First-principles data

With r2SCAN meta-GGA, we obtain for a neutral V_As center (3-fold site) in As₂CoHfY (P6₃mc, hexagonal) (30-atom supercell, referenced to the pure elements) an E_form of 4.9 eV.
Calculations on a neutral Bi_Te center (6-fold site) in BiO₄Te (Cc, monoclinic) (24-atom supercell, referenced to the pure elements) with vdW-DF-cx (remark: doubtful: it includes the strain energy of another functional's geometry) yield an E_form of 2.3 eV.
With r2SCAN meta-GGA, we obtain for a neutral Vac_O center in Mn₃NdO₁₂V₄ (Im3̄, cubic) (O-rich limit) an E_form of 5.2 eV.
With r2SCAN meta-GGA, we obtain for a neutral V_Y center in AgGaY (C2/m, monoclinic) (Y-rich limit) an E_form of 3.2 eV.
Calculations on a neutral Zn vacancy in a sheet of ZnIn2S4 (28-atom cell, from the pure elements) with DFT-LDA yield an E_form of 4.1 eV.
With r2SCAN meta-GGA, we obtain for a neutral V_S center in orthorhombic iron(II) disulfide (supercell size: 24 atoms, chemical potential limit: Fe-rich) an E_form of 2.4 eV.
With r2SCAN meta-GGA, we obtain for a neutral Si vacancy in ZrSi2 (Cmcm) (site 4c at 0 0.45 0.25, Si-rich) an E_form of 0.9 eV.
Calculations on a neutral Ge_Pd center in GePdTe (P2₁3, cubic) (24-atom supercell, referenced to the pure elements) with HSE06 hybrid DFT (remark: doubtful: it includes the strain energy of another functional's geometry) yield an E_form of 1.6 eV.
Calculations on a neutral Mo vacancy (next to 2 Mo and 6 Nb) in Nb3Mo5 (Im-3m) (32-atom cell, Nb-rich) with DFT-LDA (remark: doubtful: it includes the strain energy of another functional's geometry) yield an E_form of 3.5 eV.
Calculations on a neutral Agᵢ center in Ag₂Br₆NaSb (R3, rhombohedral) (30-atom supercell, referenced to the pure elements) with PBEsol+D3(BJ) (remark: doubtful: it includes the strain energy of another functional's geometry) yield an E_form of 1.7 eV.
With HSE06 hybrid DFT, we obtain for a neutral Bᵢ center in perovskite H₃LiNi (40-atom supercell, referenced to the pure elements) (remark: doubtful: it includes the strain energy of another functional's geometry) an E_form of 2.8 eV.
Calculations on a neutral H interstitial in Hf3Ti2N5 (I4/mmm) (50-atom cell, from the pure elements) with MS-PBEl (remark: doubtful: it includes the strain energy of another functional's geometry) yield an E_form of 1.9 eV.
Calculations on a neutral Co vacancy in NbRhCo4 (F-43m) (24-atom cell, from the pure elements) with r2SCAN meta-GGA yield an E_form of 1.4 eV.
With r2SCAN meta-GGA, we obtain for a neutral C-on-Si antisite (next to 3 C and 1 Ge) in Si4C3Ge (Pm) (32-atom cell, from the pure elements) (remark: doubtful: a reported test of magnetic order or of stability may not show what is said of it) an E_form of 2.5 eV.
With DFT (PBEsol), we obtain for a neutral V_Si center (site 7 of 8) in Ni₃Pt₅Si₈ (Pm, monoclinic) (32-atom supercell, referenced to the pure elements) an E_form of 1.6 eV.
With HSE06 hybrid DFT, we obtain for a neutral Hf_Ga center in ordered HfGa₀.₅Al₁.₅ (R3̄m, rhombohedral) (24-atom supercell, referenced to the pure elements) (remark: doubtful: it includes the strain energy of another functional's geometry) an E_form of 2.0 eV.